Zr2N2O (C2/m); DFT (r2SCAN); volume of the conventional unit cell: 365.2 Å³; number of atoms in the cell: 30
Fr2CsK3I6 (C2/m); DFT-PBEsol; unit cell volume: 1199 Å³; number of formula units Z: 2; volume per atom: 49.96 Å³
BaSrTi2O6 (Amm2); DFT (r2SCAN); unit cell volume: 249.1 Å³; number of atoms in the cell: 20
LaCo5Zn7 (Imm2); DFT (r2SCAN); unit cell volume (Z = 2): 371.0 Å³
MgPb4Te2S2Se (C2/m); DFT (r2SCAN); cell volume V (20 atoms): 572.9 Å³
LaInAl2O6 (R32); SCAN; unit cell volume (hexagonal axes, Z = 3): 313.1 Å³
Ga2AlP2Bi (Imm2); BEEF-vdW; conventional cell volume (Z = 2): 296.0 Å³
Pd3Co (C2/c); DFT-PBEsol; unit cell volume (Z = 4): 219.3 Å³
Sc4NiPd2Zn (R-3m); MACE-MPA-0 (machine-learned potential); cell volume (hexagonal axes): 426.3 Å³; number of formula units Z: 3
LaPd2Ga (Pnma); DFT (r2SCAN); cell volume V: 317.6 Å³; number of formula units Z: 4; volume per atom: 19.85 Å³
GaAlN2 (Pm); MACE-MPA-0+D3(BJ) (machine-learned potential); unit cell volume: 175.1 Å³; number of formula units Z: 4
InMoO3 (P21/c); DFT (r2SCAN); unit cell volume (Z = 4): 281.2 Å³; volume per atom: 14.06 Å³
orthorhombic LaScO3; DFT (r2SCAN); cell volume (20 atoms): 266.5 Å³
CrS2 (Pa-3); DFT-PBE; cell volume: 187.9 Å³; number of atoms in the cell: 12; volume per atom: 15.66 Å³
BeSiO3 (R-3c); DFT-PBE; volume of the conventional unit cell (hexagonal axes): 224.7 Å³; number of atoms in the cell: 30; volume per atom: 7.490 Å³
C5H8Cl8Nb2O5 (P21/c); PET-OMat-S+D3(BJ) (machine-learned potential); conventional cell volume: 1812 Å³; number of atoms in the cell: 112
BaO3 (Aea2); DFT (r2SCAN); unit-cell volume (Z = 4): 268.2 Å³
MnPdTiSe4 (Cm); DFT (r2SCAN); conventional cell volume: 282.5 Å³; number of formula units Z: 2; volume per atom: 20.18 Å³
K2AuCuS2 (C2/m); SevenNet-l3i5 (machine-learned potential); unit cell volume: 366.5 Å³; number of formula units Z: 2
LiIn (P4/mmm); PBE+D3(BJ); volume of the unit cell: 36.76 Å³; number of formula units Z: 1; volume per atom: 18.38 Å³
Mg4Cd2STe5 (P3m1); DFT (LDA); cell volume V: 298.1 Å³; number of atoms in the cell: 12
SiGe (P63/mmc); PBE+SOC; cell volume: 73.69 Å³; number of formula units Z: 2
rhombohedral Cs4PbBr6; RPBE; volume of the conventional unit cell (hexagonal axes, 66 atoms): 3365 Å³
La6InAgZn4 (I4/mmm); r²SCAN+SOC; unit cell volume (Z = 2): 658.8 Å³; volume per atom: 27.45 Å³
K3BrCl2F6 (C2/m); hybrid DFT (HSE06); cell volume: 570.2 Å³; number of formula units Z: 2
Cu4TiTeSe3 (R3m); hybrid DFT (HSE06); volume of the unit cell (hexagonal axes, 27 atoms): 571.0 Å³
GaN (P63/mmc); rev-vdW-DF2; cell volume: 63.29 Å³; number of formula units Z: 2; volume per atom: 15.82 Å³
NiFe (P-6m2); EAM (force field); unit cell volume: 21.26 Å³; number of atoms in the cell: 2
Fe2Pd (Cmmm); DFT (LDA); unit cell volume: 142.7 Å³; number of formula units Z: 4; volume per atom: 11.90 Å³
Ti3Zn2Sn (Cmmm); DFT (r2SCAN); volume of the conventional unit cell (12 atoms): 201.1 Å³
Mg4Ag6InHg (P2/m); DFT (r2SCAN); cell volume (12 atoms): 220.6 Å³
Ag (Fm-3m); DFT-PBE; unit cell volume: 71.28 Å³; number of atoms in the cell: 4